According to DFT-r2SCAN, Sr2Pd3O8 (space group R-3m) has a highest polar longitudinal frequency of 658 cm-1.

At the DFT-r2SCAN level, Bi1 F7 Si1 (space group P2₁, monoclinic) shows a highest polar longitudinal frequency of 834 cm-1.

At the DFT-r2SCAN level, BaCeN2 (space group P63/mmc) shows a highest polar longitudinal frequency of 469 cm-1.

According to r2SCAN+U and HSE06, Rb3Co(NO3)Cl4 (space group Pnma) has a highest polar longitudinal frequency of 1429 cm-1.

At the r2SCAN+U and HSE06 level, Hf1 Mg1 O6 V2 (space group P1, triclinic) shows a highest polar longitudinal frequency of 764 cm-1.

According to r2SCAN+rVV10 and HSE06, Ag2 F3 O1 (space group P-1, triclinic) has a highest polar longitudinal frequency of 559 cm-1.

According to r2SCAN and r2SCAN+rVV10, Se1 Sn1 (space group P2₁/m, monoclinic) has a highest polar longitudinal frequency of 184 cm-1.

At the DFT-r2SCAN level, orthorhombic Ca₂Sn shows a highest polar longitudinal frequency of 206 cm-1.

According to DFT-r2SCAN, Lu2Ti2O7 (space group P21) has a highest polar longitudinal frequency of 854 cm-1.

According to r2SCAN and r2SCAN+rVV10, MgGeSe3 (space group P21/m) (remark: has imaginary modes) has a highest polar longitudinal frequency of 343 cm-1.

According to r2SCAN+U and HSE06, Ca2NbWO6 (space group P21/c) has a highest polar longitudinal frequency of 687 cm-1.

At the DFT-r2SCAN level, Al2 Ge1 S1 (space group I-42d, tetragonal) shows a highest polar longitudinal frequency of 428 cm-1.

At the DFT-r2SCAN level, gamma-Ge₃N₄ shows a highest polar longitudinal frequency of 815 cm-1.

At the DFT-r2SCAN level, scheelite-type KIO₄ shows a highest polar longitudinal frequency of 884 cm-1.

At the DFT-r2SCAN level, Ag5 As1 O4 Se1 (space group P4/nmm, tetragonal) shows a highest polar longitudinal frequency of 821 cm-1.